Calculated properties

## monoclinic In₂BaO₄ in P2₁/m, No. 11, 600 K
r²SCAN results
a-axis lattice thermal conductivity: 3.7 W m-1 K-1
κL,b: 3.1 W m-1 K-1
lattice thermal conductivity along the c axis: 2.1 W m-1 K-1

## trigonal RaTlIO₆ in P312, No. 149, 300 K
r²SCAN results
κ_lat: 1.8 W m-1 K-1
monoisotopic lattice thermal conductivity: 1.8 W m-1 K-1
lattice thermal conductivity including grain-boundary scattering (100 nm grains): 1.4 W m-1 K-1
phonon thermal diffusivity Dph: 0.99 mm²/s
volumetric heat capacity at constant volume: 1.86 MJ/(m³ K)
heat-capacity-weighted phonon–phonon linewidth in per cent of frequency: 2.8